First-principles data

SbGaSe2Te [P3m1, No. 156]; LDA; cell volume V (15 atoms) 371.9 Å³
Pt3B [P6322, No. 182]; r²SCAN; volume of the conventional unit cell 109.2 Å³; number of formula units Z 2
PbZnB2O5 [C2]; r²SCAN; volume of the conventional unit cell 221.0 Å³; number of atoms in the cell 18
Bi2InSbSe6 [R3m, No. 160]; PBE+D3(BJ); volume of the unit cell (hexagonal axes, Z = 3) 805.3 Å³
Nb2WMoSe8 [Imm2, No. 44]; LDA; volume of the conventional unit cell 491.9 Å³; number of formula units Z 2; volume per atom 20.50 Å³
W2Mo2S3Se5 [Pm, No. 6]; MACE-MPA-0+D3(BJ) (machine-learned potential); volume of the conventional unit cell 235.5 Å³; number of formula units Z 1
Zn2TiO4 [P4322, No. 95]; r²SCAN; unit cell volume (28 atoms) 303.3 Å³; volume per atom 10.83 Å³
Sc2PdSb3 [P-4m2, No. 115]; r²SCAN; cell volume (6 atoms) 136.7 Å³; volume per atom 22.79 Å³
Ba2ZnPN [P21/m, No. 11]; r²SCAN+rVV10; cell volume V 246.7 Å³; number of formula units Z 2
Mn3PtF8 [P-42m, No. 111]; PET-OMat-S (machine-learned potential); unit-cell volume 152.5 Å³; number of atoms in the cell 12
Nb2BAs [P63/mmc]; r²SCAN+D3(BJ); conventional cell volume (Z = 2) 117.5 Å³
CoIr3 [Pmmn, No. 59]; r²SCAN; unit cell volume (8 atoms) 108.2 Å³
CdS [I4/m, No. 87]; PET-OMat-S (machine-learned potential); unit cell volume 499.4 Å³; number of atoms in the cell 16
Ga5P2As3 [I-4m2]; GFN1-xTB (tight binding); volume of the conventional unit cell 467.4 Å³; number of formula units Z 2
Cs6S2ICl [P-6m2]; LDA; unit-cell volume (10 atoms) 447.9 Å³; volume per atom 44.79 Å³
ordered Cd0.4Zn0.6S0.2Te0.8 [R3m, No. 160]; Stillinger-Weber (force field); cell volume V (hexagonal axes, 30 atoms) 852.8 Å³; volume per atom 28.43 Å³
FrAgPuS3 [Cmcm, No. 63]; r²SCAN+rVV10; cell volume V 665.3 Å³; number of formula units Z 4
Li2BaGeS3Se [Cm, No. 8]; PET-OMat-S (machine-learned potential); volume of the conventional unit cell (Z = 2) 382.3 Å³
Pb3SeTe2 [P4/nmm, No. 129]; HSE; volume of the conventional unit cell (12 atoms) 395.2 Å³; volume per atom 32.94 Å³
MgP2O6 [C2, No. 5]; r²SCAN; unit-cell volume 241.7 Å³; number of formula units Z 2
ordered CoGe0.25Si0.75 [Pm, No. 6]; GGA-PBEsol; cell volume V (8 atoms) 93.07 Å³
Co4Rh [I4/m]; r²SCAN; unit cell volume (10 atoms) 116.6 Å³
GdP [Fm-3m]; GGA-PBE; cell volume (Z = 4) 188.4 Å³
CaMgYZn [P4mm]; r²SCAN; conventional cell volume (4 atoms) 105.7 Å³